Computed values

## Pd$_{2}$V (Cmcm, No. 63)
DFT (r2SCAN) results
unit cell volume: 173.3 Å³
number of atoms in the cell: 12
volume per atom: 14.44 Å³

## LuTlS$_{2}$ (R3m, No. 160)
r2SCAN+rVV10 results
cell volume V (hexagonal axes, Z = 3): 295.9 Å³

## NaSr4B3N6 (Im-3m)
PET-OMAD-S (machine-learned potential) results
volume of the conventional unit cell: 420.1 Å³
number of formula units Z: 2

## Pt$_{3}$Ho (Pm$\bar{3}$m, No. 221)
PET-OMat (a learned potential that was trained on PBE), at its own relaxed structure and not DFT's results
volume of the unit cell (4 atoms): 69.24 Å³

## Ga6Al2P5Sb3 (R3m)
DFT (r2SCAN) results
conventional cell volume (hexagonal axes): 1127 Å³
number of formula units Z: 3
volume per atom: 23.48 Å³

## MgCN$_{2}$ (R$\bar{3}$m, No. 166)
r2SCAN+rVV10 results
conventional cell volume (hexagonal axes): 128.5 Å³
number of formula units Z: 3

## WTaN$_{2}$ (P$\bar{6}$, No. 174)
DFT (r2SCAN) results
unit cell volume (Z = 3): 134.0 Å³
volume per atom: 11.17 Å³

## BiCaKI$_{6}$ (P312, No. 149)
r2SCAN+SOC results
volume of the unit cell: 423.1 Å³
number of atoms in the cell: 9

## PbSi$_{2}$CGe$_{2}$ (Imm2, No. 44)
DFT (r2SCAN) results
unit cell volume (Z = 2): 238.4 Å³
volume per atom: 19.86 Å³

## PtHfS$_{3}$Se (P3m1, No. 156)
HSE06+D3(BJ) results
unit cell volume (6 atoms): 120.7 Å³
volume per atom: 20.12 Å³

## Pb4Cd2S3Se3 (C2/m)
DFT-PBEsol results
unit cell volume: 599.8 Å³
number of formula units Z: 2
volume per atom: 24.99 Å³

## In$_{3}$La$_{2}$Ca (P$\bar{3}$m1, No. 164)
r2SCAN+rVV10 results
unit cell volume: 356.8 Å³
number of formula units Z: 2

## CoMoWTi (Imm2, No. 44)
DFT (r2SCAN) results
unit cell volume (8 atoms): 118.1 Å³
volume per atom: 14.76 Å³

## MoBaF$_{6}$ (R$\bar{3}$m, No. 166)
r2SCAN+D3(BJ)-ATM results
conventional cell volume (hexagonal axes): 355.5 Å³
number of atoms in the cell: 24
volume per atom: 14.81 Å³

## ZnCuNi$_{2}$ (Fm$\bar{3}$m, No. 225)
hybrid DFT (HSE06) results
conventional cell volume (16 atoms): 183.0 Å³

## monoclinic Ge3SSeTe (Cm)
PBE0-1/3 results
remark: doubtful: it relaxed to a cell whose proportions differ from the given one's by over 8%
volume of the conventional unit cell (Z = 2): 292.9 Å³

## BiIn$_{2}$Se$_{4}$ (P4/nnc, No. 126)
DFT (r2SCAN) results
unit cell volume: 876.3 Å³
number of formula units Z: 4

## SnGe7Si4 (P3m1)
HISS results
conventional cell volume: 268.8 Å³
number of atoms in the cell: 12
volume per atom: 22.40 Å³

## Tl2SiS3 (P-1)
DFT-PBE results
cell volume (12 atoms): 384.6 Å³
volume per atom: 32.05 Å³

## NbHf$_{3}$CN$_{3}$ (Pm$\bar{3}$m, No. 221)
r2SCAN+SOC results
unit-cell volume (8 atoms): 92.64 Å³
volume per atom: 11.58 Å³

## FeMnNbSc (P4/nmm, No. 129)
MACE-MPA-0 (machine-learned potential) results
unit-cell volume: 120.7 Å³
number of atoms in the cell: 8

## BiSbTe$_{2}$Br$_{2}$ (Pm, No. 6)
r2SCAN+D3(BJ) results
cell volume V: 205.5 Å³
number of formula units Z: 1
volume per atom: 34.26 Å³

## wurtzite AlSb (P6$_{3}$mc, No. 186)
DFT-PBE results
volume of the conventional unit cell (Z = 2): 120.4 Å³

## TiPb$_{2}$O$_{4}$ (P4$_{2}$/mbc, No. 135)
r2SCAN+U results
unit cell volume: 456.1 Å³
number of atoms in the cell: 28

## SbSeBr (R3m, No. 160)
rev-vdW-DF2 results
cell volume (hexagonal axes, Z = 3): 272.9 Å³

## Sr$_{2}$Ba$_{2}$P$_{2}$O (I4/mmm, No. 139)
MACE-MPA-0 (machine-learned potential) results
cell volume: 402.4 Å³
number of atoms in the cell: 14
volume per atom: 28.74 Å³

## GdO$_{2}$H$_{2}$Cl (P4mm, No. 99)
r2SCAN+rVV10 results
unit cell volume: 87.00 Å³
number of atoms in the cell: 6

## AlGaP$_{2}$ (P$\bar{4}$m2, No. 115)
PET-MAD-S 1.6 (machine-learned potential) results
unit cell volume: 81.56 Å³
number of formula units Z: 1

## rocksalt RbBr (Fm$\bar{3}$m, No. 225)
r2SCAN+D3 results
unit-cell volume (Z = 4): 323.6 Å³

## Na2Zr(OH)6 (P-3)
r2SCAN+rVV10 results
volume of the conventional unit cell: 141.0 Å³
number of atoms in the cell: 15
volume per atom: 9.400 Å³

## IrHf$_{2}$ (P4/mmm, No. 123)
MACE-MPA-0 (machine-learned potential) results
volume of the unit cell (6 atoms): 114.1 Å³

## orthorhombic InS
PET-MAD-S 1.6 (machine-learned potential) results
conventional cell volume (8 atoms): 197.9 Å³